Computed values

Calculations on a neutral oxygen vacancy defect (site 3 of 3) in Ba1 O6 V2 in C2/m, monoclinic (27 atoms per supercell) with DFT-r2SCAN yield a total spin magnetic moment of the cell of 1.999 μB and a largest atomic spin magnetic moment of 1.400 μB.